Simulation summary

Within hybrid DFT (HSE06), the complex formed by a silicon-on-hafnium antisite and a silicon-on-hafnium antisite in HfSiO<sub>4</sub> (No. 141) (remark: some electrons of Si_Hf–Si_Hf(-4) may be the host's own; Si_Hf–Si_Hf(-4) may not be converged) is found to have a metastable E(3-/4-) - E<sub>VBM</sub> of 6.10 eV and a metastable E<sub>CBM</sub> - E(3-/4-) of 1.14 eV.